Pd2TaTi (P4/mmm) was studied in r2SCAN, where its Fermi-level density of states g(E_F) in the presence of SOC equals 0.75 per eV per atom.

Within r2SCAN, Au4LaCa (Imm2) is found to have a Fermi-level density of states g(E_F) in the presence of SOC of 0.54 per eV per atom.